Crystal & Space group & Functional & Result \\
\hline
rhombohedral Ca$_{2}$O$_{6}$PuSr & #146 & r2SCAN & electron mass (along c) 48 m_e \\
monoclinic NaO$_{8}$RbRe$_{2}$ & #12 & r2SCAN & electron mass (along [10−1]) 4.4 m_e; electron mass (at 20° from [101]) 5.4 m_e; electron mass (along b) 6.9 m_e \\
orthorhombic CuO$_{3}$PbY & #63 & r2SCAN & electron mass (along a) 0.39 m_e; electron mass (along b) 0.85 m_e; electron mass (along c) 6.8 m_e \\
Tl2USnS4 & P2/m & r²SCAN+rVV10 & electron mass (along b) 3.1 m_e; electron mass (at 14° from c) 21 m_e; electron mass (at 14° from the normal to the bc plane) 36 m_e \\
K2CAsPO7 & P21/m & r2SCAN & electron mass (along b) 0.49 m_e; electron mass (at 2° from [101]) 7.0 m_e; electron mass (at 26° from a) 30 m_e \\
Tl2SrZnF6 & C2/m & r2SCAN & electron mass (normal to the bc plane) 0.30 m_e; electron mass (along b) 0.72 m_e; electron mass (along c) 0.76 m_e \\
orthorhombic AsAu$_{2}$CsS$_{4}$ & #23 & r²SCAN+rVV10 & electron mass (along c) 1.1 m_e; electron mass (along b) 1.3 m_e; electron mass (along a) 2.7 m_e \\
monoclinic K$_{2}$O$_{4}$Os & #12 & r2SCAN & electron mass (along a) 12 m_e; electron mass (along b) 29 m_e \\
monoclinic K$_{3}$PO$_{4}$·7H$_{2}$O & #4 & r2SCAN & electron mass (along b) 0.52 m_e; electron mass (at 10° from [10−1]) 0.53 m_e; electron mass (at 5° from [101]) 0.54 m_e \\
C11H8N2 & Cc & r²SCAN+rVV10 & electron mass (along b) 3.5 m_e; electron mass (at 7° from a) 8.0 m_e; electron mass (at 7° from the normal to the ab plane) 22 m_e \\
trigonal Ba$_{3}$O$_{9}$SnTa$_{2}$ & #164 & r2SCAN & electron mass (in the ab plane) 1.9 m_e; electron mass (along c) 4.7 m_e \\
orthorhombic C$_{5}$H$_{11}$NO$_{2}$ & #62 & r²SCAN+rVV10 & electron mass (along c) 1.1 m_e; electron mass (along a) 3.0 m_e; electron mass (along b) 3.2 m_e \\
hexagonal F$_{2}$Sr & #189 & r2SCAN & electron mass (in the ab plane) 0.71 m_e; electron mass (along c) 0.44 m_e \\
NaGeH & P21/m & r2SCAN & electron mass (along b) 0.072 m_e; electron mass (at 7° from the normal to the ab plane) 0.097 m_e; electron mass (at 7° from a) 1.4 m_e \\
monoclinic K$_{5}$O$_{3}$Rb & #12 & r²SCAN+rVV10 & electron mass (along b) 0.39 m_e; electron mass (at 11° from [10−1]) 0.40 m_e; electron mass (at 2° from [101]) 0.50 m_e \\
triclinic C$_{21}$H$_{19}$N$_{3}$O$_{4}$ & #1 & r²SCAN+rVV10 & electron mass (at 26° from a) 4.2 m_e; electron mass (at 17° from [1−11]) 4.8 m_e; electron mass (at 9° from [011]) 18 m_e \\